DFT results

[hybrid DFT (HSE06)] cubic Mg₂SiSe₄ (Fd-3m): unit cell volume = 1234 Å³, number of formula units Z = 8
[MACE-MPA-0 (machine-learned potential)] tetragonal Co₃Sn₂ (P4/mmm): unit cell volume (10 atoms) = 144.1 Å³, volume per atom = 14.41 Å³
[r²SCAN+rVV10] triclinic NH₄Zn₄RhZr₃F₂₄ (P1): unit cell volume (37 atoms) = 476.6 Å³
[DFT-PBEsol] SiTa (P63/mmc): unit cell volume = 62.40 Å³, number of atoms in the cell = 4
[DFT-PBEsol] Rb2Ag2HfS4 (C222): unit cell volume = 475.2 Å³, number of formula units Z = 2
[rMS-RPBEl] In2Li2SrP2 (R-3m): unit cell volume (hexagonal axes, 21 atoms) = 467.6 Å³, volume per atom = 22.27 Å³
[r²SCAN+rVV10] Sb2Se2Te (R-3m): unit cell volume (hexagonal axes, Z = 3) = 433.9 Å³
[DFT (r2SCAN)] rhombohedral Ag₂PbSnCl₆ (R3): unit cell volume (hexagonal axes, Z = 3) = 839.1 Å³